DFT results

Co1 Nb1 Ni3 Rh1 in R3m by DFT (r2SCAN) (remark: not the ground state) => magnetic moment per formula unit 3.17 μB
Cl2 F4 Mo1 O2 Te1 in Cm by r2SCAN+rVV10 => magnetic moment per formula unit 0.00 μB
Hf2SnO6 in P42/mnm by DFT (r2SCAN) => magnetic moment per formula unit 0.00 μB
Fe5 P2 Zr1 in R-3m by DFT (r2SCAN) => magnetic moment per formula unit 11.8 μB
Fe3 Ni2 in P4/mmm by revTPSS => magnetic moment per formula unit 9.23 μB
BaThOs4P4 in P4/mmm by DFT (r2SCAN) => magnetic moment per formula unit 0.00 μB
HgC2H6 in P2_1/c by r2SCAN+D4 => magnetic moment per formula unit 0.00 μB
antiperovskite Co3CuN by SOGGA11 => magnetic moment per formula unit 4.03 μB
Co2 Si1 Ti1 in Fm-3m by hybrid DFT (HSE06) => magnetic moment per formula unit 2.0 μB
Cd1 Mn1 O2 in P3m1 by DFT (LDA) (remark: other calculations of this phase find no net moment) => magnetic moment per formula unit 4.91 μB
Cs2PdF6 in Fm-3m by DFT (r2SCAN) => magnetic moment per formula unit 0.00 μB
Cr1 O5 Pa1 in P2_1/c by DFT (r2SCAN) => magnetic moment per formula unit 0.00 μB
K1 O6 Sr1 Ta1 Tc1 in Cmmm by DFT (r2SCAN) => magnetic moment per formula unit 0.00 μB
corundum-type V2O3 by AM05 (remark: other calculations of this phase find no net moment) => magnetic moment per formula unit 2.43 μB
Ag2 Ga1 Sr8 in Cm by DFT (r2SCAN) => magnetic moment per formula unit 0.02 μB
Hg1 Mn1 Se2 in R3m by DFT (PBE) (remark: not the ground state) => magnetic moment per formula unit 4.99 μB
Cr2 F12 Mg1 in R-3 by r2SCAN+rVV10 (remark: the magnetic order is undecided) => magnetic moment per formula unit 2.00 μB
Y2MgCo2 in P4/mbm by DFT (r2SCAN) => magnetic moment per formula unit 0.00 μB
Cu1 Li3 O2 in P4_2/mcm by r2SCANh => magnetic moment per formula unit 0.00 μB
P3 Sr1 in C2/m by r2SCAN+rVV10 => magnetic moment per formula unit 0.00 μB
Co3Ge in Pm-3m by DFT (r2SCAN) => magnetic moment per formula unit 4.81 μB
Ce2 Co3 Fe1 P4 in C222 by DFT (r2SCAN) (remark: doubtful; another spin order may be lower) => magnetic moment per formula unit 2.92 μB
FeAuNi2 in R-3m by DFT (PBEsol) (remark: another spin order may be lower) => magnetic moment per formula unit 3.97 μB
Ti5Mn4Cu in P4/mmm by DFT (r2SCAN) (remark: doubtful; other calculations of this phase find no net moment) => magnetic moment per formula unit 2.80 μB